| formula | symmetry | method | result |
|---|---|---|---|
| Cd2HgSSe2 | P-3m1, no. 164 | PET-OMAD-S (machine-learned potential) | unit cell volume (6 atoms) 129.8 Å³ |
| Na2Ag2ThSe4 | C2/m, no. 12 | r2SCAN+rVV10 | unit cell volume (18 atoms) 444.8 Å³ |
| GdPt4In | F-43m, no. 216 | CHGNet 0.3.0 (machine-learned potential) | unit cell volume 452.0 Å³; number of atoms in the cell 24; volume per atom 18.83 Å³ |
| BaSr2CaO4 | Cmmm, no. 65 | PET-OMat-S (machine-learned potential) | unit cell volume (16 atoms) 284.7 Å³ |
| HfZrO4 | I-4m2, no. 119 | SevenNet-0+D3(BJ) (machine-learned potential) | unit cell volume 172.6 Å³; number of atoms in the cell 12; volume per atom 14.39 Å³ |
| Co4Ag | R-3m | r²SCAN | unit cell volume (hexagonal axes, Z = 3) 183.0 Å³ |
| Hg2Zn2SeSTe2 | Pm, no. 6 | GGA-PBE | unit cell volume (16 atoms) 464.2 Å³; volume per atom 29.01 Å³ |
| CsICl6 | R-3m, no. 166 | DFT-LDA | unit cell volume (hexagonal axes) 671.3 Å³; number of atoms in the cell 24; volume per atom 27.97 Å³ |
| Sc5In2N7 | Immm | PET-OMAD-S (machine-learned potential) | unit cell volume (Z = 2) 323.4 Å³ |
| Ti8OsCu2Te | Pmmm | HSE06+D3 | unit cell volume 183.4 Å³; number of formula units Z 1 |
| BSe | P-3m1 | r2SCAN+rVV10 | unit cell volume 65.90 Å³; number of formula units Z 2 |
| monoclinic HfO2 | P21/c | rev-vdW-DF2 | unit cell volume (Z = 4) 139.1 Å³ |
| Ti2RuNiP2 | I-42d, no. 122 | GGA-PBEsol | unit cell volume (24 atoms) 346.1 Å³ |
| ScAlN2 | P4/nmm, no. 129 | CHGNet 0.3.0 (machine-learned potential) | unit cell volume 81.25 Å³; number of formula units Z 2 |
| C6H4Br2O | P2_1/c, no. 14 | r2SCAN+rVV10 | unit cell volume (Z = 4) 669.8 Å³ |
| Ba3Hf2O7 | I4/mmm, no. 139 | r2SCAN+rVV10 | unit cell volume (Z = 2) 376.1 Å³ |